Calculated properties

Q: What does r2SCAN give for Cu2IrO4 (P4122)?
A: The magnetic moment is 3.00 μB/formula unit.

Q: What does r2SCAN+rVV10 give for K4LaNp3S8 (R-3m)?
A: The magnetic moment is 12.0 μB/formula unit.

Q: What does BEEF-vdW give for MoMn2B4 (Immm)?
A: The magnetic moment is 3.45 μB/formula unit.

Task: estimate the r2SCAN+rVV10 result for LaTe (P63/mmc).
Answer: magnetic moment 0.00 μB/formula unit

Q: What does r2SCAN give for Ba6PtCu (Amm2)?
A: The magnetic moment is 0.00 μB/formula unit.

Task: estimate the AM05 result for TiAu₂ (#139) (remark: doubtful: the smearing may have much effect on the result).
Answer: magnetic moment 0.20 μB/formula unit

Task: estimate the r2SCAN result for YFe₂B₂ (#139) (remark: the magnetic order is undecided).
Answer: magnetic moment 2.97 μB/formula unit

Q: What does r2SCAN give for Sc₂Ti₂N₃ (#12)?
A: The magnetic moment is 0.00 μB/formula unit.

Q: What does HSE06+D3 give for wurtzite-derived Zn2SbN3 (Cmc21)?
A: The magnetic moment is 0.00 μB/formula unit.

Q: What does r2SCAN0 give for SiO2 (P213)?
A: The magnetic moment is 0.00 μB/formula unit.

Task: estimate the HSE06 result for rhombohedral BTO.
Answer: magnetic moment 0.00 μB/formula unit

Task: estimate the r2SCAN result for SiPN3 (Cc).
Answer: magnetic moment 0.00 μB/formula unit

Q: What does r2SCAN give for CrNi₅Pt₆ (#71)?
A: The magnetic moment is 2.94 μB/formula unit.

Q: What does r2SCAN+rVV10 give for Cs₂Pd₃Se₄ (#69)?
A: The magnetic moment is 0.00 μB/formula unit.

Q: What does r2SCAN+U+rVV10 give for LiNi3Cl8 (C2/m)?
A: The magnetic moment is 5.00 μB/formula unit.

Q: What does r2SCAN give for PuAgAsO (#129)?
A: The magnetic moment is 0.00 μB/formula unit.

Task: estimate the r2SCAN result for Fe₁₅Pd (#221).
Answer: magnetic moment 40.68 μB/formula unit

Q: What does HSE12s give for WCoRh (#44) (remark: another spin order may be lower)?
A: The magnetic moment is 1.98 μB/formula unit.

Q: What does r2SCAN give for CoO (Cmc21) (remark: doubtful: it relaxed to a cell whose proportions differ from the given one's by over 8%)?
A: The magnetic moment is 0.00 μB/formula unit.

Q: What does r2SCAN+U give for Rb₃CuO₂ (#14)?
A: The magnetic moment is 0.00 μB/formula unit.

Q: What does PBEsol give for LuVCo₄ (#216) (remark: doubtful; another spin order may be lower)?
A: The magnetic moment is 1.57 μB/formula unit.

Q: What does r2SCAN give for LuHf₂Ta₄N₈ (#10)?
A: The magnetic moment is 0.00 μB/formula unit.

Task: estimate the r2SCAN result for Na₃Cu(CO₃)(PO₄) (#11).
Answer: magnetic moment 0.00 μB/formula unit

Task: estimate the optB88-vdW result for trirutile cobalt antimonate (remark: in its own antiferromagnetic order).
Answer: magnetic moment 0.00 μB/formula unit

Q: What does r2SCAN give for Zr₆AlO (#148)?
A: The magnetic moment is 0.00 μB/formula unit.

Q: What does r2SCAN+rVV10 give for CaHg₂F₆ (#189)?
A: The magnetic moment is 0.00 μB/formula unit.

Q: What does r2SCAN+rVV10 give for CoIn₈Ga₇Sb₁₆ (#121)?
A: The magnetic moment is 2.20 μB/formula unit.

Q: What does r2SCAN give for Cs₂UI₅Br (#107) (remark: another spin order may be lower)?
A: The magnetic moment is 2.00 μB/formula unit.

Task: estimate the LDA result for BaPbFeNbO6 (F-43m) (remark: another spin order may be lower).
Answer: magnetic moment 4.62 μB/formula unit

Task: estimate the r2SCAN result for Ce₃CrN (#221) (remark: another spin order may be lower).
Answer: magnetic moment 6.68 μB/formula unit

Task: estimate the r2SCAN result for RhCo₃Ag₃Au (#115) (remark: doubtful: it relaxed to a cell whose proportions differ from the given one's by over 8%; another spin order may be lower).
Answer: magnetic moment 6.78 μB/formula unit

Q: What does r2SCAN+U give for Mn₂RhO₆ (#12)?
A: The magnetic moment is 5.00 μB/formula unit.